First-principles data

HSE06 run on cadmium beryllium sulfide (Cd3BeS4) (P-43m), vacancy on the Be sublattice (remark: further charges may be stable) finished: (+4/+2) thermodynamic transition level above the valence band edge = 0.22 eV, (+4/+2) thermodynamic transition level below the conduction band edge = 2.53 eV, (+2/0) thermodynamic transition level above the valence band edge = 0.97 eV, (+2/0) thermodynamic transition level below the conduction band edge = 1.79 eV, (0/−2) thermodynamic transition level above the valence band edge = 1.05 eV, (0/−2) thermodynamic transition level below the conduction band edge = 1.71 eV
HSE06 run on calcium vanadium oxide (CaV2O6) (C2/m), vanadium-on-Ca antisite finished: acceptor ionization energy (0/−1) = 3.71 eV, (0/−1) thermodynamic transition level below the conduction band edge = 0.80 eV
HSE06 run on Te2SO7 (Pmn21), vacancy on the O sublattice, site 2a at 0 0.06 0.09 (remark: The perfect crystal gains by a distortion that a defect or a carrier set off in another calculation, so it is probably unstable at 0 K, and these numbers are for the undistorted form) finished: (+2/0) thermodynamic transition level above the valence band edge = 1.88 eV, (+2/0) thermodynamic transition level below the conduction band edge = 2.57 eV
r2SCAN+rVV10 with HSE06 band edges run on AgZn2InTe4 (I-42m), In vacancy (remark: further charges may be stable) finished: (+1/0) thermodynamic transition level above the valence band edge = 0.01 eV, donor ionization energy (+1/0) = 1.52 eV, (−2/−3) thermodynamic transition level above the valence band edge = 1.11 eV, (−2/−3) thermodynamic transition level below the conduction band edge = 0.42 eV
r2SCAN with HSE06 band edges run on SrCaO2 (I41/amd), interstitial O finished: (0/−2) thermodynamic transition level above the valence band edge = 3.13 eV, (0/−2) thermodynamic transition level below the conduction band edge = 1.89 eV
HSE06 run on α-La2S3, La self-interstitial (remark: further charges may be stable) finished: (+3/+2) thermodynamic transition level above the valence band edge = 1.56 eV, (+3/+2) thermodynamic transition level below the conduction band edge = 0.17 eV, (+2/+1) thermodynamic transition level above the valence band edge = 1.65 eV, (+2/+1) thermodynamic transition level below the conduction band edge = 0.08 eV, (+1/0) thermodynamic transition level above the valence band edge = 1.71 eV, donor ionization energy (+1/0) = 0.02 eV
HSE06 run on PdGeO4 (C2/m), Cl-on-O substitution, site 4i at 0.11 0 0.38 (remark: further charges may be stable) finished: (+1/0) thermodynamic transition level above the valence band edge = 2.17 eV, donor ionization energy (+1/0) = 0.94 eV
r2SCAN+rVV10 with HSE06 band edges run on ordered Hg0.5Cd0.5Te (Pmn21), vacancy on the Hg sublattice finished: (0/−2) thermodynamic transition level above the valence band edge = 0.26 eV, (0/−2) thermodynamic transition level below the conduction band edge = 0.46 eV
HSE06 run on Sr2O(CN2) (R-3m), O-on-N antisite finished: (+1/−1) thermodynamic transition level above the valence band edge = 3.14 eV, (+1/−1) thermodynamic transition level below the conduction band edge = 1.78 eV
DD-RSH-CAM run on Li2SrGeS4 (I-42m), Li vacancy (remark: further charges may be stable) finished: (+3/+1) thermodynamic transition level above the valence band edge = 0.46 eV, (+3/+1) thermodynamic transition level below the conduction band edge = 3.67 eV, (+1/−1) thermodynamic transition level above the valence band edge = 0.94 eV, (+1/−1) thermodynamic transition level below the conduction band edge = 3.19 eV
r2SCAN with HSE06 band edges run on columbite-type MgV2O6, vacancy on the Mg sublattice finished: (+4/+3) thermodynamic transition level above the valence band edge = 0.56 eV, (+4/+3) thermodynamic transition level below the conduction band edge = 3.00 eV, (+3/+2) thermodynamic transition level above the valence band edge = 0.81 eV, (+3/+2) thermodynamic transition level below the conduction band edge = 2.75 eV, (+2/−2) thermodynamic transition level above the valence band edge = 1.24 eV, (+2/−2) thermodynamic transition level below the conduction band edge = 2.33 eV
DD-RSH-CAM run on wolframite-type GaTaO4, Ta-on-Ga antisite finished: (−1/−2) thermodynamic transition level above the valence band edge = 6.22 eV, (−1/−2) thermodynamic transition level below the conduction band edge = 0.14 eV
HSE06 run on MgCdGe2As4 (I-4), Li on Mg's site finished: acceptor ionization energy (0/−1) = 0.02 eV, (0/−1) thermodynamic transition level below the conduction band edge = 1.09 eV
r2SCAN with HSE06 band edges run on Th2O(PO4)2 (Cmce), vacancy on the O sublattice, site 4a at 0 0 0 finished: (+2/+1) thermodynamic transition level above the valence band edge = 3.54 eV, (+2/+1) thermodynamic transition level below the conduction band edge = 3.41 eV, (+1/0) thermodynamic transition level above the valence band edge = 5.39 eV, donor ionization energy (+1/0) = 1.56 eV, acceptor ionization energy (0/−1) = 6.27 eV, (0/−1) thermodynamic transition level below the conduction band edge = 0.68 eV
PBE0 run on MgO (Fm-3m), Al on Mg's site next to B on Mg's site (remark: Al_Mg–B_Mg(-1) has rearranged away from the named sites; Al_Mg–B_Mg can rearrange into a lower defect) finished: (+1/−1) thermodynamic transition level above the valence band edge = 6.14 eV
HSE06 run on 4H-SiC, B-on-Si substitution paired with a Ge-on-Si substitution finished: acceptor ionization energy (0/−1) = 0.31 eV, (0/−1) thermodynamic transition level below the conduction band edge = 2.83 eV